{"compound": "BaLaAuTeSe2", "space_group": "Cmcm", "system": "potassium at the barium position (K_Ba)", "method": "HSE06 hybrid DFT", "transition level above valence band (0/-1) [eV]": 0.03, "transition level below conduction band (0/-1) [eV]": 1.74}
{"compound": "Lu2WO6", "space_group": "P2/c", "system": "Cl on O's site, site 4g at 0.35 0.03 0.07", "method": "HSE06 hybrid DFT", "transition level above valence band (+1/0) [eV]": 3.78, "transition level below conduction band (+1/0) [eV]": 0.94}
{"compound": "ErMoO4F", "space_group": "P21/c", "system": "Zr on Er's site", "method": "HSE06 hybrid DFT", "remark": "further charges may be stable; 4f levels left out", "transition level above valence band (+1/0) [eV]": 4.39, "transition level below conduction band (+1/0) [eV]": 0.85}
{"compound": "BiTeO4", "space_group": "C2", "system": "vacant oxygen site (Va_O), site 4c at 0.1 0.3 0.36", "method": "HSE06 hybrid DFT", "transition level above valence band (+2/0) [eV]": 1.58, "transition level below conduction band (+2/0) [eV]": 2.16}
{"compound": "alpha-quartz SiO2", "space_group": "P3221", "system": "phosphorus-arsenic pair (P_Si–As_Si)", "method": "PBE0", "remark": "the host may rearrange around As_Si–P_Si(0)", "transition level above valence band (+2/0) [eV]": 3.20}
{"compound": "Sr2ScGaO5", "space_group": "Ima2", "system": "lithium at the strontium position (Li_Sr)", "method": "r2SCAN with HSE06 band edges", "remark": "further charges may be stable", "transition level above valence band (0/-1) [eV]": 0.85, "transition level below conduction band (0/-1) [eV]": 3.65}
{"compound": "dolomite-type BaTi(BO3)2", "system": "fluorine at the oxygen position (F_O)", "method": "r2SCAN with HSE06 band edges", "remark": "further charges may be stable; The perfect crystal gains by a distortion that a defect or a carrier set off in another calculation, so it is probably unstable at 0 K, and these numbers are for the undistorted form", "transition level above valence band (+1/0) [eV]": 3.23, "transition level below conduction band (+1/0) [eV]": 1.01}
{"compound": "BaPd(PO4)2", "space_group": "C2/m", "system": "palladium interstitial (Pd_i)", "method": "r2SCAN with HSE06 band edges", "remark": "further charges may be stable", "transition level above valence band (+2/+1) [eV]": 1.25, "transition level below conduction band (+2/+1) [eV]": 1.36, "transition level above valence band (+1/0) [eV]": 2.22, "transition level below conduction band (+1/0) [eV]": 0.38}
{"compound": "amorphous ZrO2", "system": "Se on Zr's site, mean over sites", "method": "r2SCAN meta-GGA", "remark": "the same calculation in HSE06 failed its lab check; a learned potential made the glass", "transition level above valence band (+2/+1) [eV]": 1.12, "transition level above valence band (+1/0) [eV]": 0.29, "transition level above valence band (0/-1) [eV]": 2.91, "transition level above valence band (+2/0) [eV]": 0.70}
{"compound": "Li3SbO4", "space_group": "P2/c", "system": "tungsten at the antimony position (W_Sb)", "method": "DD-RSH-CAM", "transition level above valence band (+1/0) [eV]": 4.76, "transition level above valence band (0/-1) [eV]": 6.79}
{"compound": "Cd3SiO5", "space_group": "P4/nmm", "system": "Si vacancy", "method": "r2SCAN with HSE06 band edges", "remark": "further charges may be stable", "transition level above valence band (+4/+3) [eV]": 0.15, "transition level below conduction band (+4/+3) [eV]": 2.36, "transition level above valence band (+3/+2) [eV]": 0.60, "transition level below conduction band (+3/+2) [eV]": 1.91, "transition level above valence band (+2/+1) [eV]": 1.51, "transition level below conduction band (+2/+1) [eV]": 1.00}
{"compound": "monoclinic Ga2O3", "system": "hydrogen-silicon pair (H_i–Si_Ga)", "method": "HSE06 hybrid DFT", "transition level above valence band (+2/0) [eV]": 3.99, "transition level below conduction band (+2/0) [eV]": 0.19}
{"compound": "BaY2Si2O7F2", "space_group": "P-1", "system": "interstitial H", "method": "HSE06 hybrid DFT", "transition level above valence band (+1/-1) [eV]": 4.21, "transition level below conduction band (+1/-1) [eV]": 2.72}
{"compound": "AcSF", "space_group": "P4/nmm", "system": "nitrogen at the sulfur position (N_S)", "method": "DD-RSH-CAM", "transition level above valence band (0/-1) [eV]": 2.13, "transition level below conduction band (0/-1) [eV]": 1.45}
{"compound": "2H-AlN", "system": "hydrogen-zirconium pair (H_i–Zr_Al)", "method": "HSE06 hybrid DFT", "transition level above valence band (+2/0) [eV]": 2.41, "transition level below conduction band (+2/0) [eV]": 3.19, "transition level above valence band (0/-1) [eV]": 5.12, "transition level below conduction band (0/-1) [eV]": 0.47}
{"compound": "K3Zn2F7", "space_group": "I4/mmm", "system": "sulfur at the fluorine position (S_F), site 4e at 0 0 0.31", "method": "HSE06 hybrid DFT", "transition level above valence band (+2/+1) [eV]": 0.13, "transition level below conduction band (+2/+1) [eV]": 6.50, "transition level above valence band (+1/0) [eV]": 1.97, "transition level below conduction band (+1/0) [eV]": 4.66, "transition level above valence band (0/-1) [eV]": 3.31, "transition level below conduction band (0/-1) [eV]": 3.31}